orthorhombic Bi1 Ge1 Mo1 (Pnma) by r2SCAN+rVV10 -> cell volume V (Z = 4) 255.0 Å³, volume per atom 21.25 Å³
monoclinic Cs1 K1 Pt2 Te4 (Cm) by r2SCAN+rVV10 -> cell volume V 513.3 Å³, number of atoms in the cell 16
trigonal C2 N1 Ta6 (P312) by PET-MAD-S 1.6 (machine-learned potential) -> cell volume V (Z = 1) 122.5 Å³, volume per atom 13.61 Å³
orthorhombic Nb1 O6 Pb2 Ti1 (Pmm2) by DFT-PBE -> cell volume V 131.4 Å³, number of formula units Z 1
monoclinic Ge7 Sn1 (Cm) by GFN1-xTB (tight binding) -> cell volume V 402.8 Å³, number of formula units Z 2
hexagonal Bi2 O9 Si3 (P63/m) by DFT-r2SCAN -> cell volume V (Z = 2) 385.8 Å³
tetragonal Ge4 Ni2 Ta1 Zr1 (P4mm) by DFT-r2SCAN -> cell volume V (Z = 1) 123.3 Å³
rhombohedral ordered TlCl0.5Br0.5 (R-3m) by DFT-PBEsol -> cell volume V (hexagonal axes) 398.6 Å³, number of atoms in the cell 12
hexagonal Ac1 Cr1 Ge3 (P63/mmc) by DFT-r2SCAN -> cell volume V (Z = 2) 211.4 Å³
tetragonal Fe11 Os5 (P4/mmm) by DFT-r2SCAN -> cell volume V 202.4 Å³, number of atoms in the cell 16
trigonal Se2 Sn1 Y3 (P-3m1) by DFT-r2SCAN -> cell volume V 157.4 Å³, number of formula units Z 1
filled skutterudite LaFe4P12 by DFT-PBE -> cell volume V (34 atoms) 483.1 Å³
tetragonal O5 Se2 Y2 Zr2 (I4/mmm) by DFT-r2SCAN -> cell volume V 383.5 Å³, number of formula units Z 2
cubic Ac1 As1 (Fm-3m) by DFT-r2SCAN -> cell volume V (8 atoms) 267.5 Å³
monoclinic Cd1 In3 Mg2 Sc6 (C2/m) by DFT-PBEsol -> cell volume V 519.7 Å³, number of atoms in the cell 24
trigonal Hf4 N3 Tl2 (P-3m1) by DFT-r2SCAN -> cell volume V 142.2 Å³, number of atoms in the cell 9, volume per atom 15.80 Å³